Calculated properties

Formula, Space group, System, Method, Remark, Result
Gd2TaSnC2, P63/mmc, -, DFT (r2SCAN), -, net magnetic moment μ 0.0 μ_B/atom
trigonal Ba2O2H2ICl, P3m1, -, DFT (r2SCAN), -, per-atom electron population of the occupied I(5p) states 5.7; occupied I 5p band centre relative to the VBM -0.92 eV; per-atom electron population of the occupied Cl(3p) states 5.8; occupied Cl 3p band centre relative to the VBM -2.33 eV
orthorhombic Sr3P4, Fdd2, for T = 300 K, r2SCAN+rVV10, -, lattice thermal conductivity κL 2.7 W m-1 K-1; isotope-pure lattice thermal conductivity (LTC) 2.7 W m-1 K-1; κL at 100 nm grain size 1.7 W m-1 K-1; phonon thermal diffusivity 1.8 mm²/s; volumetric heat capacity at constant volume 1.49 MJ/(m³ K); heat-capacity-weighted anharmonic phonon linewidth as a percentage of frequency 2.3
Pd2B(101)/ZnO(11-20) Schottky contact, -, -, r2SCAN+rVV10 with HSE06 band edges, this method failed a lab check: a barrier's change between two metals on one substrate, electron barrier height 0.55 eV; hole barrier height 1.97 eV